DFT results

We ran r²SCAN on the point defect V_O^0 in Ca2B6O11 (P21/c) (lattice site 4e, (x, y, z) = (0.4, 0.12, 0.1), at the O-rich chemical potential) and found that its E_form is 6.13 eV.

When Pa-3 MgTe2(100) on Fm-3m PbTe(100) is calculated with r2SCAN+rVV10, the work per unit area to separate the interface into two free surfaces is 0.335 J/m2, the smallest cross-interface atomic separation is 3.28 angstrom and the dipole potential step across the interface is 0.145 eV.

When YCuSe2 (P2/m) is calculated with r2SCAN+D3(BJ), the E_form is -1.43 eV per atom.

When Co4Ni7Rh (P-1) is calculated with r²SCAN, the DOS(EF) is 0.88 per eV per atom.

When Ba2EuNbO6 (C2/c) (at T = 300 K) is calculated with r²SCAN, the frequency below which phonons contribute 50% of κL in 100 nm grains is 81 cm^-1 and the frequency below which phonons contribute 90% of κL in 100 nm grains is 305 cm^-1.

When V2Ni2PtPd (Pmm2) is calculated with r2SCAN+SOC, the DOS near EF (about ±0.2 eV) is 0.804 states/eV per atom.

We ran HSE06+D3(BJ) on the point defect Sb_Hg in HHgOF (P212121) (substitution level 1/8) and found that its calculated widest DOS gap near the Fermi level EF is 2.491 eV and its calculated energy gap between occupied and unoccupied states is 0.000 eV.

We ran r²SCAN on Al2CO (Pna21) and found that its c-axis hole mass mh,c is 0.76 m0, its hole effective mass along the b axis is 2.0 m0 and its a-axis hole effective mass is 2.1 m0.